Calculated properties

| Compound | Symmetry | Functional | Remark | Result |
|---|---|---|---|---|
| Hf2FeIn | P4/mmm | PET-OMat-S (machine-learned potential) | - | volume of the conventional unit cell 75.41 Å³; number of formula units Z 1 |
| ZnRuHf₂ | P4/mmm | OFR2 | - | volume of the conventional unit cell (4 atoms) 67.81 Å³ |
| Zn₄Mg₅ | I4/mmm | DFT (r2SCAN) | - | volume of the conventional unit cell 323.2 Å³; number of formula units Z 2 |
| LiNaB₂O₄ | P2₁/c | r2SCAN+rVV10 | - | volume of the conventional unit cell 305.6 Å³; number of formula units Z 4 |
| Ta5Pt | P2/m | EAM (force field) | - | volume of the conventional unit cell 107.1 Å³; number of atoms in the cell 6 |
| tetragonal zirconium oxysulfide | - | OFR2 | - | volume of the conventional unit cell 81.34 Å³; number of atoms in the cell 6 |
| C₇H₆ClN₃O₄S₂ | P1 | r2SCAN+D3(BJ)-ATM | doubtful: the cell isn't fully relaxed | volume of the conventional unit cell (23 atoms) 259.4 Å³ |
| Ru₃Ta | Pm3̄m | DFT-PBEsol | - | volume of the conventional unit cell 57.24 Å³; number of atoms in the cell 4 |